First-principles data

Formula	Space group	System	Functional	Remark	Result
MgTe2O5	Pbcn, orthorhombic	electrons as charge carriers	HSE06+SOC	-	highest power factor over relaxation time (300 K) 7.3 ×10¹⁰ W/(m K² s); highest power factor over relaxation time (600 K) 16 ×10¹⁰ W/(m K² s)
Ba4Zr3TiO12	P4/mmm, tetragonal	valence-band holes	r2SCAN+SOC	-	highest power factor over relaxation time (300 K) 20 ×10¹⁰ W/(m K² s); highest power factor over relaxation time (600 K) 36 ×10¹⁰ W/(m K² s); highest power factor over relaxation time (900 K) 50 ×10¹⁰ W/(m K² s)
K3AuGe4	Pmmn, orthorhombic	valence-band holes	r2SCAN+SOC	The undoped crystal's own electrons and holes change the coefficient by 10 μV/K or more up to 10¹⁸ per cm³ at 900 K, and the second set's often at heavier doping and lower temperature too. Those values hang on the gap, and on giving electrons and holes the same relaxation time. r2SCAN usually makes a gap too narrow. HSE06 gives these bands a gap of 1.13 eV	highest power factor over relaxation time (300 K) 18 ×10¹⁰ W/(m K² s); highest power factor over relaxation time (600 K) 52 ×10¹⁰ W/(m K² s); highest power factor over relaxation time (900 K) 92 ×10¹⁰ W/(m K² s)
o-SiP	-	electrons as charge carriers	r2SCAN+SOC	-	highest power factor over relaxation time (300 K) 24 ×10¹⁰ W/(m K² s); highest power factor over relaxation time (600 K) 59 ×10¹⁰ W/(m K² s); highest power factor over relaxation time (900 K) 92 ×10¹⁰ W/(m K² s)
K2CuNbSe4	Fddd	electrons	HSE06+SOC	-	highest power factor over relaxation time (300 K) 8.7 ×10¹⁰ W/(m K² s); highest power factor over relaxation time (600 K) 16 ×10¹⁰ W/(m K² s); highest power factor over relaxation time (900 K) 19 ×10¹⁰ W/(m K² s)
ScPtBi	F-43m, cubic	electrons as charge carriers	HSE06+SOC	-	highest power factor over relaxation time (300 K) 3.6 ×10¹⁰ W/(m K² s); highest power factor over relaxation time (600 K) 25 ×10¹⁰ W/(m K² s); highest power factor over relaxation time (900 K) 63 ×10¹⁰ W/(m K² s)
Ca3(BO3)As	P63/mmc, hexagonal	electrons as charge carriers	HSE06+SOC	-	highest power factor over relaxation time (300 K) 12 ×10¹⁰ W/(m K² s); highest power factor over relaxation time (600 K) 37 ×10¹⁰ W/(m K² s); highest power factor over relaxation time (900 K) 59 ×10¹⁰ W/(m K² s)
Zn2Pt3O8	C2/m, monoclinic	valence-band holes	r2SCAN+SOC	-	highest power factor over relaxation time (300 K) 9.0 ×10¹⁰ W/(m K² s); highest power factor over relaxation time (600 K) 18 ×10¹⁰ W/(m K² s); highest power factor over relaxation time (900 K) 23 ×10¹⁰ W/(m K² s)
Na3SmBr6	R-3	holes	HSE06	-	highest power factor over relaxation time (300 K) 15 ×10¹⁰ W/(m K² s); highest power factor over relaxation time (600 K) 20 ×10¹⁰ W/(m K² s); highest power factor over relaxation time (900 K) 22 ×10¹⁰ W/(m K² s)
rhombohedral SmOF	-	valence-band holes	HSE06	-	highest power factor over relaxation time (300 K) 18 ×10¹⁰ W/(m K² s); highest power factor over relaxation time (600 K) 32 ×10¹⁰ W/(m K² s); highest power factor over relaxation time (900 K) 38 ×10¹⁰ W/(m K² s)
BaCa(SO4)2	P-3m1, trigonal	valence-band holes	HSE06+SOC	-	highest power factor over relaxation time (300 K) 9.9 ×10¹⁰ W/(m K² s); highest power factor over relaxation time (600 K) 19 ×10¹⁰ W/(m K² s); highest power factor over relaxation time (900 K) 23 ×10¹⁰ W/(m K² s)
ScV3O9	C2/c, monoclinic	electrons as charge carriers	HSE06+SOC	-	highest power factor over relaxation time (300 K) 4.8 ×10¹⁰ W/(m K² s); highest power factor over relaxation time (600 K) 8.9 ×10¹⁰ W/(m K² s); highest power factor over relaxation time (900 K) 11 ×10¹⁰ W/(m K² s)
SrHfO3	Imma, orthorhombic	electrons as charge carriers	r2SCAN+SOC	-	highest power factor over relaxation time (with a coefficient of at least 100 microvolt per K, 300 K) 4.2 ×10¹⁰ W/(m K² s); highest power factor over relaxation time (with a coefficient of at least 100 microvolt per K, 600 K) 18 ×10¹⁰ W/(m K² s)
CaYAgSe3	P21/m	electrons	HSE06+SOC	-	highest power factor over relaxation time (300 K) 3.9 ×10¹⁰ W/(m K² s); highest power factor over relaxation time (600 K) 11 ×10¹⁰ W/(m K² s); highest power factor over relaxation time (900 K) 17 ×10¹⁰ W/(m K² s)
BaCaGeS4	P21/m, monoclinic	electrons as charge carriers	HSE06+SOC	-	highest power factor over relaxation time (with a coefficient of at least 100 microvolt per K, 300 K) 5.5 ×10¹⁰ W/(m K² s)
NbSiAs	P4/nmm, tetragonal	valence-band holes	HSE06+SOC	-	highest power factor over relaxation time (300 K) 2.2 ×10¹⁰ W/(m K² s); highest power factor over relaxation time (600 K) 2.2 ×10¹⁰ W/(m K² s); highest power factor over relaxation time (900 K) 1.2 ×10¹⁰ W/(m K² s)
KCdCl3	Pnma, orthorhombic	electrons as charge carriers	HSE06+SOC	-	highest power factor over relaxation time (300 K) 2.6 ×10¹⁰ W/(m K² s); highest power factor over relaxation time (600 K) 7.3 ×10¹⁰ W/(m K² s); highest power factor over relaxation time (900 K) 12 ×10¹⁰ W/(m K² s)
ordered MgTe0.75Se0.25	R3m, rhombohedral	electrons as charge carriers	HSE06+SOC	-	highest power factor over relaxation time (300 K) 1.9 ×10¹⁰ W/(m K² s); highest power factor over relaxation time (600 K) 5.0 ×10¹⁰ W/(m K² s); highest power factor over relaxation time (900 K) 11 ×10¹⁰ W/(m K² s)
HgCd2S3	Cc, monoclinic	electrons as charge carriers	HSE06+SOC	-	highest power factor over relaxation time (300 K) 1.5 ×10¹⁰ W/(m K² s); highest power factor over relaxation time (600 K) 4.1 ×10¹⁰ W/(m K² s); highest power factor over relaxation time (900 K) 7.3 ×10¹⁰ W/(m K² s)
Cu2MgS2	P-3m1, trigonal	electrons as charge carriers	r2SCAN+SOC	-	highest power factor over relaxation time (with a coefficient of at least 100 microvolt per K, 600 K) 5.0 ×10¹⁰ W/(m K² s)
Cd2P3I	C2/c, monoclinic	electrons as charge carriers	HSE06+SOC	-	highest power factor over relaxation time (300 K) 6.3 ×10¹⁰ W/(m K² s); highest power factor over relaxation time (600 K) 19 ×10¹⁰ W/(m K² s); highest power factor over relaxation time (900 K) 37 ×10¹⁰ W/(m K² s)
MgCdTeSe	I212121	holes	HSE06+SOC	-	highest power factor over relaxation time (300 K) 10 ×10¹⁰ W/(m K² s); highest power factor over relaxation time (600 K) 33 ×10¹⁰ W/(m K² s); highest power factor over relaxation time (900 K) 52 ×10¹⁰ W/(m K² s)
Y3NbO7	C2221, orthorhombic	electrons as charge carriers	HSE06+SOC	-	highest power factor over relaxation time (300 K) 9.0 ×10¹⁰ W/(m K² s); highest power factor over relaxation time (600 K) 21 ×10¹⁰ W/(m K² s); highest power factor over relaxation time (900 K) 28 ×10¹⁰ W/(m K² s)
Ca(N3)2	Fddd, orthorhombic	electrons as charge carriers	HSE06+SOC	-	highest power factor over relaxation time (300 K) 6.4 ×10¹⁰ W/(m K² s); highest power factor over relaxation time (600 K) 18 ×10¹⁰ W/(m K² s); highest power factor over relaxation time (900 K) 28 ×10¹⁰ W/(m K² s)